Simulation summary

When VWRhAu (Pmmm, orthorhombic) is calculated with HSE06 hybrid DFT, the volume per atom is 14.6 Å³ per atom.
When a ZrRh$_{2}$SnSb$_{2}$(001) slab (P$\bar{4}$m2, tetragonal) is calculated with RPBE, the ΔE_H (RPBE) is 0.01 eV.
We ran r2SCAN meta-GGA on spinel Lu$_{2}$MgS$_{4}$ and found that its mean atoms-in-molecules (AIM) basin volume for Lu is 13.6 Å^3, its mean atoms-in-molecules (AIM) basin volume for Mg is 6.7 Å^3 and its mean atoms-in-molecules (AIM) basin volume for S is 32.5 Å^3.
We ran r2SCAN meta-GGA on CsY(NH$_{2}$)$_{4}$ (C2/c, monoclinic) and found that its CBM effective mass is 0.49 m_0.
We ran WC on Ta6CN2 (P-31m) and found that its density of states within about 0.2 eV of the Fermi energy is 0.324 states/eV per atom.
When 3R-ZrCl2 (R3m) is calculated with HSE06+SOC, the intrinsic thermopower at 900 K is 142 uV/K.
We ran r2SCAN meta-GGA on Cu4HfS4 (I-42m) (at 300 K) and found that its median mean free path of heat-carrying phonons is 36 nm, its median group speed of heat-conducting phonon modes is 2.3 km s⁻¹ and its median lifetime of heat-carrying phonons is 10 ps.
When O-site Cl (ClO) in α-PbO2-type TiO$_{2}$ is calculated with r2SCAN with HSE06 band edges (remark: further charges may be stable), the ZPL (h⁺ capture at q = 0) is 3.72 eV, the structural relaxation energy after a defect of charge 0 captures a hole is 0.64 eV, the mean phonon energy ħω for hole capture at q = 0 is 80 meV, the lower bound on the Huang–Rhys factor S for hole capture in charge state 0 is 8.0, the ΔE$_{b}$ (classical, nonradiative hole capture, q = 0) is 3.68 eV and the photoluminescence peak energy for radiative recombination of a valence-band hole with the defect in charge state 0 is 3.08 eV.